Task: estimate the r²SCAN+rVV10 result for chalcopyrite BeGeAs2.
Answer: unit-cell volume 313.4 Å³ and number of atoms in the cell 16

Q: What does r²SCAN+D4 give for ordered Al0.25In0.75Se (space group P1)?
A: The cell volume (8 atoms) is 215.8 Å³.

Q: What does DFT-LDA give for half-Heusler NiMnSb (space group F-43m)?
A: The unit-cell volume is 189.5 Å³, the number of formula units Z is 4 and the volume per atom is 15.79 Å³.

Q: What does r2SCAN meta-GGA give for NbTc3 (space group P63/mmc)?
A: The unit cell volume is 121.1 Å³, the number of formula units Z is 2 and the volume per atom is 15.14 Å³.

Task: estimate the PET-OMAD-S (machine-learned potential) result for ordered Sn1.5Ge1.5N4 (space group C2).
Answer: volume of the conventional unit cell 363.3 Å³ and number of atoms in the cell 28

Task: estimate the HSE06 hybrid DFT result for RbAlBiH (space group P3m1).
Answer: cell volume (Z = 1) 113.4 Å³

Task: estimate the DFT (PBEsol) result for IrNiGeSi (space group Pm).
Answer: conventional cell volume 110.0 Å³ and number of formula units Z 2

Q: What does r2SCAN meta-GGA give for LiAg7Cr8Zr8S32 (space group Fmm2)?
A: The unit cell volume (224 atoms) is 4590 Å³.

Task: estimate the HSE06 hybrid DFT result for Ga4Al3NAs6 (space group R3m).
Answer: unit-cell volume (hexagonal axes) 882.1 Å³ and number of formula units Z 3

Task: estimate the r2SCAN meta-GGA result for La2CF (space group R3m).
Answer: conventional cell volume (hexagonal axes) 239.0 Å³ and number of formula units Z 3

Q: What does PET-OMat-S (machine-learned potential) give for WAs2 (tungsten diarsenide) (space group C2/m)?
A: The conventional cell volume is 208.3 Å³ and the number of atoms in the cell is 12.

Q: What does r2SCAN meta-GGA give for Nb2Te (space group P4/nmm)?
A: The unit-cell volume is 133.4 Å³ and the number of atoms in the cell is 6.

Task: estimate the MACE-MPA-0 (machine-learned potential) result for Ta3Mo3N4 (space group P4mm).
Answer: volume of the unit cell (10 atoms) 118.2 Å³

Q: What does DFT (PBE) give for Ru2Ir (space group P-3m1)?
A: The volume of the unit cell is 42.12 Å³ and the number of formula units Z is 1.

Task: estimate the optB88-vdW result for SrLaO4 (space group C2/m).
Answer: unit-cell volume 388.8 Å³ and number of atoms in the cell 24

Task: estimate the r²SCAN-L result for ZnNbCu4 (space group F-43m).
Answer: cell volume V 317.8 Å³, number of atoms in the cell 24 and volume per atom 13.24 Å³